CsRbZrF₆ (P3̄1c, #163); DFT (r2SCAN); occupation n_2p per F atom: 5.6; DOS-weighted average of E − E_VBM over occupied F 2p states: -0.80 eV
C₁₀H₉NO₃S (P1̄, #2); r2SCAN+rVV10; occupation n_2p per C atom: 2.8; DOS-weighted average of E − E_VBM over occupied C 2p states: -4.19 eV; occupation n_1s per H atom: 0.7; DOS-weighted average of E − E_VBM over occupied H 1s states: -4.92 eV; occupation n_2p per O atom: 4.7; DOS-weighted average of E − E_VBM over occupied O 2p states: -3.04 eV
Sc₇Sn (Fm3̄m, #225); DFT (r2SCAN); occupation n_3d per Sc atom: 1.9; normalized first moment of the occupied Sc 3d projected density of states about EF: -0.87 eV; occupation n_5s per Sn atom: 1.4; normalized first moment of the occupied Sn 5s projected density of states about EF: -7.70 eV; occupation n_5p per Sn atom: 3.4; normalized first moment of the occupied Sn 5p projected density of states about EF: -2.51 eV
Nb₂NiPd (P4/mmm, #123); DFT (r2SCAN); occupation n_4d per Nb atom: 4.3; normalized first moment of the occupied Nb 4d projected density of states about EF: -2.33 eV; occupation n_3d per Ni atom: 8.8; normalized first moment of the occupied Ni 3d projected density of states about EF: -2.26 eV; occupation n_4d per Pd atom: 9.2; normalized first moment of the occupied Pd 4d projected density of states about EF: -3.60 eV
Y8ZnIn3 (P63mc); DFT (r2SCAN); occupation n_5p per In atom: 2.6; normalized first moment of the occupied In 5p projected density of states about EF: -1.76 eV
Pd2AuSb (Fm-3m); DFT (r2SCAN); occupation n_4d per Pd atom: 9.4; normalized first moment of the occupied Pd 4d projected density of states about EF: -2.98 eV; occupation n_5d per Au atom: 9.7; normalized first moment of the occupied Au 5d projected density of states about EF: -4.41 eV; occupation n_5s per Sb atom: 1.7; normalized first moment of the occupied Sb 5s projected density of states about EF: -9.70 eV
Sn(SO₃)₂ (tin(IV) sulfite) (P2₁/c, #14); DFT (r2SCAN); occupation n_2p per O atom: 4.9; DOS-weighted average of E − E_VBM over occupied O 2p states: -3.72 eV
La₂Pt₄AgZn₃ (P4̄m2, #115); DFT (r2SCAN); occupation n_4d per Ag atom: 9.8; normalized first moment of the occupied Ag 4d projected density of states about EF: -5.01 eV; occupation n_3d per Zn atom: 10; normalized first moment of the occupied Zn 3d projected density of states about EF: -7.36 eV
Zr₆AuBi (I4/mmm, #139); DFT (r2SCAN); occupation n_4d per Zr atom: 3.1; normalized first moment of the occupied Zr 4d projected density of states about EF: -1.27 eV; occupation n_5d per Au atom: 9.5; normalized first moment of the occupied Au 5d projected density of states about EF: -4.86 eV; occupation n_6s per Bi atom: 1.6; normalized first moment of the occupied Bi 6s projected density of states about EF: -11.68 eV
Ba2MnCl6 (P21/c); r2SCAN+U+rVV10; occupation n_5p per Ba atom: 6.0; DOS-weighted average of E − E_VBM over occupied Ba 5p states: -11.39 eV; occupation n_3d per Mn atom: 5.2; DOS-weighted average of E − E_VBM over occupied Mn 3d states: -2.72 eV; occupation n_3p per Cl atom: 5.7; DOS-weighted average of E − E_VBM over occupied Cl 3p states: -2.17 eV
Tl₂PaU₂Se₆ (C2/m, #12); r2SCAN+rVV10; occupation n_6s per Tl atom: 1.9; DOS-weighted average of E − E_VBM over occupied Tl 6s states: -5.46 eV; occupation n_6p per Tl atom: 0.9; occupation n_6d per Pa atom: 2.4; occupation n_5f per Pa atom: 1.8; DOS-weighted average of E − E_VBM over occupied Pa 5f states: -0.92 eV
C12H8Cl2FeN4 (P21/c); r2SCAN+rVV10; occupation n_1s per H atom: 0.6; DOS-weighted average of E − E_VBM over occupied H 1s states: -7.40 eV; occupation n_3p per Cl atom: 5.6; DOS-weighted average of E − E_VBM over occupied Cl 3p states: -3.65 eV